First-principles data

## NbV3Mn4 [Pmmm, No. 47]
r2SCAN + spin-orbit coupling results
spin-only saturation magnetization μ₀M_s: 0.19 T

## NaPdH3 [Pm-3m, No. 221]
r²SCAN results
electronic density of states at the Fermi level N(EF): 0.12 per eV per atom

## C18H28Cl4N4O10S2Zn [P-1, No. 2], (100) slab, outermost layer H, subsurface H (out of CH2), a half-occupied layer of H, C, CH (out of CH2) and H
r2SCAN+rVV10 results
out-of-plane displacement of outer hydrogen atoms (positive away from the slab centre): -0.02 angstrom

## Ti0.25Hf0.75Si2 [Cmcm, No. 63], chemically disordered alloy
r²SCAN results
mixing enthalpy: 12.5 meV/atom
mixing enthalpy interaction parameter: 0.199 eV per shared site
calculated density: 7.11 g cm⁻³
unit-cell volume increase over the Vegard value: 0.4 %

## Sc2NbGa3 [Cmmm, No. 65]
r²SCAN results
K0: 102 GPa

## Sc2CuAu2ZnAl2 [P-4m2, No. 115]
r²SCAN results
C11: 188 GPa
C12: 64.2 GPa
C13: 108 GPa
C33: 142 GPa
C44: 60.5 GPa
C66: 17.9 GPa

## NaBr·2H2O [P2_1/c, No. 14], interstitial hydrogen (H_i), growth conditions giving the lowest defect formation energy
r2SCAN+rVV10 with HSE06 band edges results
defect formation energy at the valence band maximum (q = +1): -1.07 eV
defect formation energy at the valence band maximum (q = -1): 5.74 eV

## Mg2Cd2SeTe3 [Amm2, No. 38]
r²SCAN results
lowest zone-center optical phonon frequency (negative if imaginary): 30.84 1/cm
average lattice thermal conductivity at 300 K: 5.287 W/(m·K)
direction-averaged lattice contribution to the thermal conductivity at 300 K with every element isotopically pure: 5.431 W/(m·K)

## Fe4Ni3 [P-1]
r²SCAN results
calculated density: 8.41 g cm⁻³
formation energy ΔEcp relative to the most competing phases: 30 meV/atom
E_coh: 4.71 eV/atom
Fermi-level density of states: 0.69 per eV per atom

## Ti2CrPt9 [P4/mmm, No. 123], ε_biax = -1% in the (110) plane
PBEsol+DMFT results
long-time d-shell moment in the paramagnet (maximum over sites): 3.819 μ_B
largest equal-time local magnetic moment of any d shell: 3.992 μ_B

## Zr2AgN [Cmcm, No. 63]
r²SCAN results
remark: metallic, and in good metals electrons carry most of the heat
K/G: 2.11
longitudinal sound velocity: 5.52 km/s
shear wave velocity: 2.97 km/s
mean sound speed: 3.32 km/s
Debye temperature TD: 390 K
minimum lattice thermal conductivity κ_min: 0.99 W/(m·K)

## C12H14CoF2N2O8 [C2/m, No. 12]
r2SCAN+rVV10 results
on-site magnetic moment m_N: 0.03 μ_B
on-site magnetic moment m_Co: 2.61 μ_B

## C10H13BiI2O2 [C2/c, No. 15]
r2SCAN+rVV10 results
mean H Bader volume: 6.8 Å³
mean C Bader volume: 9.9 Å³
mean Bi Bader volume: 25.5 Å³
mean O Bader volume: 11.6 Å³
mean I Bader volume: 51.8 Å³

## BaSrPuN3 [C2/c, No. 15]
r²SCAN results
volume magnetization μ0M: 0.30 T

## Rb2LiAlF6 [P-3m1], (11-20) surface, 8.8 Å film
PBEsol results
surface electron affinity χ: 1.6 eV

## AgIn2SbTe2 [I-4m2, No. 119]
r2SCAN+rVV10 results
remark: without LO-TO splitting
highest phonon wavenumber at q = 0 (without LO–TO splitting): 181 1/cm